Simulation summary

According to r2SCAN, Co8N [Fm-3m, cubic] has a magnetic moment per formula unit of 13.57 μB.
At the r²SCAN+rVV10 level, KBa2Br5 [I4/mcm] shows a magnetic moment of 0.00 μB per formula unit.
At the vdW-DF2 level, manganese thiochromite (MnCr2S4) [P-1, triclinic] shows a net moment per formula unit of 0.00 μB.
At the r2SCAN level, AuCeO [P4/nmm, tetragonal] shows a total magnetic moment of 0.88 μB/formula unit.